Calculated properties

PET-OMat, anharmonic (SCPH), static frequency at 300 K, on a structure that the potential relaxed and DFT didn't predicts that hexagonal NdRu3B2 (P6/mmm, #191) (temperature: 300) has a static frequency of the lowest-lying zone-centre optic mode at 300 K by SCPH with a machine-learning interatomic potential of 67 cm^-1.